First-principles data

r2SCAN meta-GGA predicts that Al3Cr3P2Te6 in R-3m has a cell volume V (hexagonal axes) of 1027 Å³ and a number of formula units Z of 3. r2SCAN meta-GGA predicts that Rh2NiCu2Al5 in Cm has a volume of the unit cell (20 atoms) of 280.4 Å³. DFT (PBEsol) gives Ir2CuGe (iridium copper germanide) in Fm-3m a volume of the conventional unit cell of 211.5 Å³ and a number of atoms in the cell of 16. optB88-vdW gives Cd3Zn2Se3STe in Cm a cell volume V of 553.6 Å³ and a number of formula units Z of 2. HSE06 hybrid DFT predicts that AgAlSe2 in P42/m has a cell volume (Z = 2) of 262.2 Å³. r2SCAN meta-GGA gives fcc Al a volume of the conventional unit cell of 63.64 Å³, a number of atoms in the cell of 4 and a volume per atom of 15.91 Å³. DFT (PBEsol) gives NiPdGe (nickel palladium germanide) in P-62m a cell volume V of 119.1 Å³, a number of atoms in the cell of 9 and a volume per atom of 13.23 Å³. PET-MAD-S 1.6 (machine-learned potential) gives GePb4C in Cm a conventional cell volume of 348.6 Å³ and a number of atoms in the cell of 12.